{"formula": "Cu2SiO3", "sg": "Cmc2_1", "xc": "r2SCAN + SOC", "intrinsic carrier concentration n_i at T = 900 K [cm⁻³]": 9.6e+15}
{"formula": "Mg2InSbN4", "sg": "Pmn2_1", "xc": "r2SCAN + SOC", "intrinsic carrier concentration n_i at T = 900 K [cm⁻³]": 4.9e+15}
{"formula": "SrAgScSe3", "sg": "P2_1/m", "xc": "HSE06 + SOC", "intrinsic carrier concentration n_i at T = 900 K [cm⁻³]": 1.2e+16}
{"formula": "Ga2TeSe4", "sg": "I4/m", "xc": "r2SCAN + SOC", "intrinsic carrier concentration n_i at T = 900 K [cm⁻³]": 4.6e+15}